Calculated properties

Within DFT-r2SCAN, Ga substituting for Hg (2-fold site) in Hg2OCl (space group P-1) (1 in 16) (remark: doubtful) is found to have a substitutional energy of -1.26 eV.